Within MACE-MPA-0 (machine-learned potential), NiAu8 (I4/mmm) is found to have a volume of the conventional unit cell (Z = 2) of 311.4 Å³.
Within DFT-r2SCAN, tetragonal CaY2AlO (#123) is found to have a unit cell volume of 106.2 Å³ and a number of atoms in the cell of 5.
Within DFT-r2SCAN, monoclinic AgTa2Re2O12 (#5) is found to have a unit cell volume of 448.1 Å³ and a number of formula units Z of 2.
cubic Sr2TiSnO6 (#225) was studied in LAK, where its volume of the conventional unit cell equals 517.3 Å³ and its number of atoms in the cell equals 40.
(N2H6)(HPO3F)2 (C2/c) was studied in r2SCAN+rVV10, where its unit cell volume (Z = 4) equals 759.2 Å³.
Within MACE-MPA-0+D3(BJ) (machine-learned potential), YLuIn2O6 (I-42m) is found to have a unit cell volume of 264.8 Å³ and a number of atoms in the cell of 20.
Within PW91, wurtzite GaAs is found to have a unit cell volume of 94.88 Å³ and a number of atoms in the cell of 4.
Within vdW-DF2, trigonal SnMo2S5Te (#156) is found to have a conventional cell volume of 208.2 Å³ and a number of atoms in the cell of 9.
monoclinic LaCu2F6 (#12) was studied in SevenNet-l3i5 (machine-learned potential), where its unit-cell volume (18 atoms) equals 274.1 Å³ and its volume per atom equals 15.23 Å³.
Sc3InN4 (Cmmm) was studied in DFT-HSE06, where its cell volume equals 186.6 Å³, its number of atoms in the cell equals 16 and its volume per atom equals 11.67 Å³.
Within DFT (LDA), Zn3Al (Pm-3m) is found to have a unit cell volume (4 atoms) of 56.98 Å³.
Within PET-OMAD-S (machine-learned potential), orthorhombic MgCdW2O6 (#31) is found to have a unit-cell volume of 215.6 Å³, a number of formula units Z of 2 and a volume per atom of 10.78 Å³.
Within WC, vacancy-ordered double perovskite Cs2PdI6 is found to have a cell volume V (36 atoms) of 1376 Å³.
Within PBE+D3, cubic CsAu (#221) is found to have a conventional cell volume (2 atoms) of 77.90 Å³.
orthorhombic AgTlTe (#62) was studied in DFT-PBEsol, where its volume of the conventional unit cell equals 321.8 Å³, its number of formula units Z equals 4 and its volume per atom equals 26.82 Å³.
monoclinic Tl2Cd2TeO6 (#12) was studied in DFT-r2SCAN, where its cell volume V (Z = 2) equals 365.0 Å³.